Simulation summary

Crystal, Symmetry, Method, Result
HfSnS3, "Pnma, no. 62", r²SCAN+rVV10, interchain Eb 396 meV/Å
InSbS3, "Pnma, no. 62", r²SCAN+rVV10, interchain Eb 490 meV/Å; binding energy per unit chain length with the dispersion term omitted 272 meV/Å